Computed values

DFT-r2SCAN predicts that LiAc(SO4)2 (P-3m1) has an E<sub>f</sub> of -2.27 eV atom⁻¹.
DFT-r2SCAN predicts that Al3 Ge1 Pt4 Y2 (P-4m2, tetragonal) has a DOS at E<sub>F</sub> of 0.33 per eV per atom.
r2SCAN + spin-orbit coupling gives Al1 Cr1 Hf1 (Amm2, orthorhombic) a spin-only magnetisation of 0.27 T.
r2SCAN+rVV10 predicts that (C<sub>12</sub>H<sub>10</sub>O<sub>4</sub>N<sub>2</sub>)Cl<sub>2</sub> (C2, monoclinic) has a principal EFG component V<sub>zz</sub> at the N site of 2.02 ×10²¹ V/m², a nitrogen electric field gradient (EFG) asymmetry parameter of 0.45, a modulus of the nitrogen nuclear quadrupole coupling e²Qq/h of 0.997 MHz, a highest ν<sub>NQR</sub>(N) of 0.860 MHz, a principal EFG component V<sub>zz</sub> at the Cl site of -3.88 ×10²¹ V/m² and a chlorine electric field gradient (EFG) asymmetry parameter of 0.40.
MS-B86bl gives Bi1 Pd6 Ti1 (P4/mmm, tetragonal) a DOS near E<sub>F</sub> (about ±0.4 eV) of 0.509 states/eV per atom.
r2SCAN+rVV10 gives melt-quenched amorphous Si<sub>0.94</sub>Al<sub>0.06</sub>O<sub>x</sub> (remark: a learned potential made the glass; the cells have voids) a density d of 2.23 g/cc.
r2SCAN+rVV10 gives C10H8Ag3ClN2O4S2 (C2/c) a distance to the convex hull of 508 meV per atom, a cohesive energy E<sub>c</sub> of 4.48 eV atom⁻¹ and a ρ<sub>calc</sub> of 3.02 g/cc.
Boltzmann equation in r2SCAN+rVV10 predicts that chalcopyrite BeSnN<sub>2</sub> (temperature: 300) has an average lattice thermal conductivity at 300 K (r2SCAN+rVV10) of 28.2 W m-1 K-1, a smallest principal value of the lattice thermal conductivity tensor at 300 K from the Boltzmann transport equation with r²SCAN of 26.51 W m-1 K-1, a lattice thermal conductivity anisotropy ratio κ<sub>max</sub>/κ<sub>min</sub> at 300 K (BTE, r2SCAN) of 1.10, an average phonon broadening relative to mode frequency at 300 K from the BTE with the r2SCAN functional of 0.46 % and a r2SCAN BTE coherent share of κ<sub>lat</sub> at 300 K of 0.98 %.
r2SCAN + spin-orbit coupling predicts that free holes in Ag2 As1 Au1 S4 (I-4, tetragonal) (remark: The undoped crystal's own electrons and holes change the coefficient by 10 μV/K or more up to 10¹⁸ per cm³ at 300 K, up to 10¹⁹ at 600 K and up to 10²⁰ at 900 K, and the second set's often at heavier doping and lower temperature too. Those values, of which some even have their sign reversed, hang on the gap, and on giving electrons and holes the same relaxation time. r2SCAN usually makes a gap too narrow. HSE06 gives these bands a gap of 0.83 eV) has a thermoelectric power at 900 K and a carrier density of 1e+18 cm⁻³ of -82 μV K⁻¹, a thermoelectric power at 900 K and a carrier density of 1e+19 cm⁻³ of -39 μV K⁻¹, a thermoelectric power at 900 K and a carrier density of 1e+20 cm⁻³ of 281 μV K⁻¹ and a thermoelectric power at 900 K and a carrier density of 1e+21 cm⁻³ of 199 μV K⁻¹.
r2SCAN with HSE06 band edges gives V<sub>N</sub> in ordered Ga<sub>0.75</sub>Al<sub>0.25</sub>N (P-43m, cubic) a 0–0 transition energy for electron capture starting from charge state +2 of 3.09 eV, an E<sub>rel</sub> (e⁻ capture at q = +2) of 0.85 eV, a mean phonon energy E<sub>ph</sub> for capture of an electron by the +2 charge state of 44 meV, a lower bound on the Huang–Rhys factor S for electron capture in charge state +2 of 19.5, a classical NMP barrier (e⁻ capture, initial charge state +2) of 1.46 eV and an emission peak energy for radiative electron capture in charge state +2 of 2.23 eV.
r2SCAN+U shifted to the HSE06 gap predicts that Cr1 O6 Pa1 Zr1 (P-31c, trigonal) has a long-wavelength refractive index of 2.18, a high-frequency dielectric constant of 4.76, a refractive index at 589 nm of 2.24, a long-wavelength refractive-index anisotropy of 0.200, an optical birefringence at 589 nm of 0.214 and an Abbe number of 26.
DFT-r2SCAN predicts that Ba2Pt4GaSn3 (P-4m2) has a CIELAB lightness L* of 82, an a* of -1, a CIE 1976 b* coordinate of 16 and a CIELAB chroma C* of 16.
r2SCAN+rVV10 gives BaLaAlTe4 (P21/m) an energy separation ΔE to the next valence band of 0.39 eV.
dielectric-dependent PBE0 gives the Ge/a-Sc<sub>0.7</sub>Si<sub>0.3</sub>O<sub>1.41</sub>N<sub>0.16</sub> interface (remark: a learned potential made the glass; this method failed its lab check) a calculated forbidden gap width of the dielectric of 5.894 eV.
MACE-MPA-0 (machine-learned potential) predicts that TiMoN2 (P-3m1) has a lowest Γ-point phonon frequency excluding acoustic modes (imaginary reported as negative) of 168.6 cm^-1.
HSE06+D3 predicts that Cd2Al2Se3Te2 (P-3m1) (+3% biaxial strain in the (0001) plane) has a calculated smallest direct gap of 1.916 eV, a strain energy of 14.05 meV per atom and a direction-averaged in-plane stress σ<sub>ip</sub> (positive for tension) of 2.755 GPa.
r2SCAN+rVV10 gives ilmenite-type NaNbO3 (R-3) a lattice thermal conductivity along the most conductive direction at 300 K (BTE, r2SCAN) of 6.75 W m-1 K-1.
r2SCAN+rVV10 with HSE06 band edges predicts that Ni<sub>Ag</sub> in Ag1 K2 Sb1 (Cmcm, orthorhombic) has a PL band width W(300 K) for electron capture by the +1 state of 0.24 eV.
DFT-r2SCAN predicts that O6 Pd1 Sr2 Zr1 (P2<sub>1</sub>/c, monoclinic) has a principal EFG component V<sub>zz</sub> at the Sr site of -3.72 ×10²¹ V/m², a strontium electric field gradient (EFG) asymmetry parameter of 0.69, a modulus of the strontium nuclear quadrupole coupling e²Qq/h of 27.5 MHz, a highest ν<sub>NQR</sub>(Sr) of 4.39 MHz, a principal EFG component V<sub>zz</sub> at the Zr site of 0.57 ×10²¹ V/m² and a zirconium electric field gradient (EFG) asymmetry parameter of 0.64.
r2SCAN with HSE06 band edges predicts that Nb on Ti's site in Zr5Ti7O24 (Pc) (site 2a at 0.35 0.08 0.75) has a ZPL position for hole capture by a center of charge 0 of 4.11 eV, a reorganisation energy λ for hole capture by a centre of charge 0 of 0.58 eV, an avg. phonon energy (h⁺ capture at q = 0) of 85 meV, a Huang–Rhys factor S (lower bound, hole capture, q = 0) of 6.8, a crossing-point barrier for nonradiative multiphonon hole capture by the center in charge state 0 of 5.32 eV and a vertical emission energy for radiative hole capture by the 0 state of 3.52 eV.
DFT (LDA) predicts that the (010) face of Ge1 Li2 Pb1 S3 Se1 (Cm, monoclinic) (slab thickness = 13.8 Å) (remark: doubtful: it includes the strain energy of another functional's geometry) has a γ<sub>surf</sub> of 0.54 J/m².
GAM gives Co1 Cu4 Sr1 (P-6m2, hexagonal) a net magnetic moment μ of 0.19 μ_B/atom.
DFT-r2SCAN gives CdZnO2 (Cm) an effective electron mass at 5° to the ab-plane normal of 0.11 mₑ, an electron effective mass along a direction 5° from [100] of 0.13 mₑ and a m<sub>e</sub>*[010] of 0.14 mₑ.
DFT-r2SCAN gives K2Li4SbAs (Pmm2) a r²SCAN energy gap without spin-orbit interaction of 1.16 eV.
DFT-PBEsol gives CdHg4Se2Te3 (I-4m2) a lowest Γ-point phonon frequency excluding acoustic modes (imaginary reported as negative) of 18.65 cm^-1.
DFT-r2SCAN gives Mg2 Pt1 Sc1 (Cmcm, orthorhombic) a Mg–Pt nearest-neighbor distance of 2.73 angstrom and a Sc–Pt nearest-neighbor distance of 2.75 angstrom.
DFT-r2SCAN gives Co1 La1 Sb1 (Cmcm, orthorhombic) a Bader partial charge averaged over La sites of 1.46 e, a Bader partial charge averaged over Co sites of -0.37 e and a Bader partial charge averaged over Sb sites of -1.09 e.
r2SCAN+rVV10 predicts that amorphous Si65Na22Ba13 oxide (remark: a learned potential made the glass) has a density d of 2.85 g/cc.
WC gives F6 Mg1 Rb2 Zn1 (Fm-3m, cubic) a lowest Γ-point phonon frequency excluding acoustic modes (imaginary reported as negative) of 108.5 cm^-1.
r2SCAN with HSE06 band edges gives N<sub>O</sub> in diopside (calcium magnesium metasilicate) (C2/c, monoclinic) (at (0.15, 0.02, 0.0), Wyckoff 8f) a 0–0 transition energy for electron capture starting from charge state 0 of 4.79 eV, an E<sub>rel</sub> (e⁻ capture at q = 0) of 1.47 eV, a mean phonon energy E<sub>ph</sub> for capture of an electron by the 0 charge state of 79 meV, a lower bound on the Huang–Rhys factor S for electron capture in charge state 0 of 18.6 and an emission peak energy for radiative electron capture in charge state 0 of 3.32 eV.
at 0 K, r2SCAN gives KNbSi2O7 (P4bm) a largest clamped electro-optic coefficient of 10.85 pm/V, a n³r^S in the optimum orientation of 57.0 pm/V and a maximum clamped n³r/ε (ε along the applied field) of 8.18 pm/V.
r2SCAN + spin-orbit coupling gives L12 Fe<sub>3</sub>Pt a Fe orbital moment for magnetization along the a axis of 0.078 μB and a Pt orbital moment for magnetization along the a axis of 0.094 μB.